Calculated properties

With r²SCAN, we obtain for tetragonal La₃Ag₄P₄O₂ (space group I4/mmm) an atomic volume of 19 Å^3/atom. Calculations on TiN(111)//GaN(10-10) interface, S on N site (3.03×10¹⁴ per cm²) with r²SCAN (remark: a lone dopant may differ; an idealized interface; this method failed its lab check on Si and Ge) yield a ΔΦBn (doped − undoped) of -0.61 eV. With r²SCAN, we obtain for rhombohedral Ca₄NiIr₃O₁₄ (space group R-3m) a calculated Eg of 0.0 eV. With r2SCAN+rVV10, we obtain for a hexagonal GaN(11-20)/cubic HfO₂(110) stack, coincidence cell 3 a work per unit area to separate the interface into two free surfaces of 1.56 J/m2, a shortest film–substrate distance of 1.83 angstrom and an interface dipole potential of 1.48 eV. Calculations on PtAg2Au5 (space group Pbam) with r²SCAN yield an unscreened free-carrier plasma energy ħω_p of 6.62 eV, an unscreened plasma energy (minimum over polarisation directions) of 6.48 eV, a plasmonic FOM (−Re ε/Im ε) at 633 nm of 0.82, a solar absorptivity of the opaque material of 28 %, a visible light transmittance of a 10 nm film of 35 % and a spectral width of the indefinite-permittivity range of 0.00 eV. With r2SCAN+rVV10, we obtain for orthorhombic SnAs₂ (space group Pbam) a ΔEf of -0.1 eV atom⁻¹. With r²SCAN, we obtain for tetragonal La₂Sc₂Si₂O (space group I4/mmm) a magnetization M of 0.2 μ_B/atom. With r²SCAN, we obtain for Sr6Pt(CN2)2N3 (space group P21212) a C11 of 130 GPa, a C12 of 49.8 GPa, a C13 of 38.6 GPa, a C22 of 98.5 GPa, a C23 of 40.6 GPa and a C33 of 96.7 GPa. Calculations on monoclinic LiCa₃Si₂N₅ (space group C2/c) with r²SCAN yield an average electron effective mass of 1.00 mₑ. With HSE, we obtain for monoclinic CrTiF₆ (space group C2/m) a calculated lowest direct bandgap of 2.51 eV. Calculations on Pd4InBi (space group C2/m) with r²SCAN yield a zz component of the In electric-field-gradient tensor in its principal axis system of 5.98 ×10²¹ V/m², an EFG asymmetry parameter η at the In site of 0.34, an absolute value of the nuclear quadrupole coupling constant of indium of 112 MHz, a highest ν_NQR(In) of 18.4 MHz, a zz component of the Bi electric-field-gradient tensor in its principal axis system of -28.5 ×10²¹ V/m² and an EFG asymmetry parameter η at the Bi site of 0.18. With the study of a defect in DD-RSH-CAM (with r2SCAN+rVV10's lattice and size correction), we obtain for a hydrogen interstitial defect (Hᵢ) in tetragonal ordered Mg₀.₅Zn₀.₅Te (space group I-42d) an EC − ED (DD-RSH-CAM) of 1.83 eV, a defect acceptor level above the VBM (DD-RSH-CAM) of 1.53 eV, a deepest defect level from the nearest band edge (DD-RSH-CAM) of 1.53 eV and a DD-RSH-CAM formation energy of H_i⁺ at the VBM referenced to H₂ gas of 0.65 eV. Calculations on tetragonal Mg₂NbPd₃ (space group P4/mmm) with vdW-DF yield a N(E) within ~0.2 eV of EF of 0.435 states/eV per atom. With r2SCAN+rVV10, we obtain for monoclinic SrIn₂Cl₄ (space group C2/m) a hole mass 6° off the a-axis of 0.81 mₑ, a b-axis hole mass mh,b of 1.9 mₑ and a hole effective mass at 6° from the normal to the ab plane of 10 mₑ. Calculations on MnV2(PO4)3 (space group C2/c) with r2SCAN+U yield a manganese site moment of 4.34 μ_B and a vanadium site moment of -1.19 μ_B. Calculations on hexagonal CaAuP (space group P6₃/mmc) with r2SCAN + spin-orbit coupling (remark: The undoped crystal's own electrons and holes change the coefficient by 10 μV/K or more up to 10²⁰ per cm³ at 300 K, up to 10²⁰ at 600 K and up to 10²⁰ at 900 K, and the second set's often at heavier doping and lower temperature too. Those values, of which some even have their sign reversed, hang on the overlap, and on giving electrons and holes the same relaxation time. r2SCAN can close a real gap) yield a thermoelectric power of the undoped crystal parallel to the a axis at 300 K of 2 μV K⁻¹, a thermoelectric power of the undoped crystal parallel to the a axis at 600 K of -16 μV K⁻¹, a thermoelectric power of the undoped crystal parallel to the a axis at 900 K of -17 μV K⁻¹, a Sc (undoped, 300 K) of -98 μV K⁻¹, a Sc (undoped, 600 K) of -158 μV K⁻¹ and a Sc (undoped, 900 K) of -193 μV K⁻¹. With HSE, we obtain for monoclinic BaS₃O₉ (space group P2/c) a calculated lowest direct bandgap of 4.62 eV, a ρ of 2.41 g/cm3 and an energy relative to the most stable decomposition products of 36 meV per atom. Calculations on tetragonal ScTi₂In₄ (space group I4/mmm) with r²SCAN yield a first-neighbor distance r(Ti–Ti) of 2.91 angstrom, a first-neighbor distance r(In–In) of 2.92 angstrom and a closest Sc–In contact distance of 2.98 angstrom. With r²SCAN, we obtain for Ni2PdSi4 (space group R-3m) a bulk modulus B0 of 170 GPa. Calculations on tetragonal RbAgC₂ (space group P4/mmm) with r2SCAN+D3(BJ) yield an atomic volume of 26 Å^3/atom. With r²SCAN, we obtain for CaAl4As4S (space group P63mc) a magnetization M of 0.0 μ_B/atom. With r²SCAN, we obtain for cubic TaFe₄Pd (space group F-43m) an ωp of 3.05 eV, an RMS Fermi velocity of 4.00 ×10⁵ m/s, a product of resistivity and mean free path of 23.9 ×10⁻¹⁶ Ω m² and a spin polarisation of the current of 58 %. Calculations on orthorhombic RbCa₂Cl₅ (space group Immm) (at 4.5 GPa) with HSE06+BSE yield an exciton binding energy (lowest direct state) of 0.864 eV and a n(589 nm) with excitonic effects of 1.873. With HSE06 + spin-orbit coupling, we obtain for trigonal Ge₅As₂Te₈ (space group P-3m1) a Seebeck coefficient S of the undoped material at 300 K of 178 μV K⁻¹. With r²SCAN, we obtain for orthorhombic ScIrSn₂ (space group Cmcm) a reflectivity (450 nm) of 49 %, a reflectivity (550 nm) of 53 %, a reflectivity (633 nm) of 56 % and a reflectivity (650 nm) of 57 %. Calculations on monoclinic RaAgAmS₃ (space group C2/m) with r2SCAN+rVV10 yield an americium site moment of 5.90 μ_B. With r²SCAN, we obtain for orthorhombic Sc₃GeSe₂ (space group Immm) an atomic volume of 21 Å^3/atom. With r²SCAN, we obtain for trigonal Pu₂AsON (space group P3m1) an arsenic site moment of -0.33 μ_B, an oxygen site moment of -0.07 μ_B and a nitrogen site moment of -0.29 μ_B. Calculations on MgAl2Se4 (space group R-3m) with PET-MAD-S 1.6+D3(BJ) (machine-learned potential) yield a κl,avg (300 K) of 11.39 W/(m·K), a lattice contribution to the thermal conductivity normal to the c axis at 300 K of 16.22 W/(m·K), a κL,c(300 K) of 1.738 W/(m·K) and a direction-averaged lattice contribution to the thermal conductivity at 300 K with every element isotopically pure of 12.18 W/(m·K). Calculations on tetragonal Y₅CSe₄ (space group I4/mmm) with r²SCAN yield a g(EF) of 0.34 per eV per atom. With PBEsol+SOC, we obtain for the (110) surface plane of cubic Mn₂CoZn (space group F-43m) (4.0 Å film) an electron work function of 4.2 eV. With LDA, we obtain for cubic MnPt₃ (space group Pm-3m) (on the lattice of MnFe3) a wavenumber of the lowest-lying optical phonon at the Brillouin zone centre (negative if imaginary) of 241.1 1/cm.